Simulation summary

Compound & Space group & System & Functional & Remark & Result \\
\hline
NiNa$_2$SeS & Cmc2$_1$ & - & r2SCAN + spin-orbit coupling & - & spin splitting of the valence band 13 meV; valence-band linear Rashba/Dresselhaus spin-splitting coefficient 0.13 eV Å; SOC-induced conduction-band spin splitting 24 meV \\
Sc$_7$CoCl$_{12}$ & R$\bar{3}$ & n-type conduction & HSE06 + spin-orbit coupling & The electrons are so heavy that they may hop rather than move in bands, which the calculation assumes & maximum power factor per unit relaxation time (PF/τ) at room temperature 3.9 ×10¹⁰ W/(m K² s); maximum power factor per unit relaxation time (PF/τ) at 600 K 3.5 ×10¹⁰ W/(m K² s); maximum power factor per unit relaxation time (PF/τ) at 900 K 2.5 ×10¹⁰ W/(m K² s) \\
OsLi$_4$H$_6$ & R$\bar{3}$c & - & r²SCAN & - & largest ω$_{LO}$ among the polar modes 1710 cm-1 \\
NbCaF$_7$ & P2$_1$/m & - & r²SCAN & - & Pugh ratio (K/G) 2.46; longitudinal elastic wave velocity (v$_l$) 4.94 km/s; shear wave velocity 2.54 km/s; average speed of sound 2.84 km/s; Debye temperature T$_D$ 369 K; amorphous limit of the lattice thermal conductivity 1.1 W/m·K \\